Q: What does r2SCAN+rVV10 give for amorphous Bi0.67W0.33O1.995 (remark: a learned potential made the glass; the cells have voids)?
A: The harmonic heat capacity (500 K) is 0.290 J/(g K) and the harmonic heat capacity (600 K) is 0.298 J/(g K).

Task: estimate the r2SCAN+rVV10 result for amorphous C86Si14 at 2.737 g/cm³ (remark: a learned potential made the glass).
Answer: harmonic heat capacity (500 K) 1.14 J/(g K) and harmonic heat capacity (600 K) 1.27 J/(g K)

Task: estimate the r²SCAN result for Al14Cu5W53Zr28 glass (remark: a learned potential made the glass).
Answer: harmonic heat capacity (100 K) 0.127 J/(g K), harmonic heat capacity (150 K) 0.156 J/(g K), harmonic heat capacity (200 K) 0.169 J/(g K), harmonic heat capacity (250 K) 0.177 J/(g K), harmonic heat capacity (300 K) 0.181 J/(g K) and harmonic heat capacity (400 K) 0.186 J/(g K)

Q: What does r2SCAN+rVV10 give for amorphous B0.42N0.36Si0.22 (mass density 2.821 g cm⁻³) (remark: a learned potential made the glass)?
A: The harmonic heat capacity (100 K) is 0.181 J/(g K), the harmonic heat capacity (150 K) is 0.356 J/(g K), the harmonic heat capacity (200 K) is 0.527 J/(g K), the harmonic heat capacity (250 K) is 0.681 J/(g K), the harmonic heat capacity (300 K) is 0.814 J/(g K) and the harmonic heat capacity (400 K) is 1.02 J/(g K).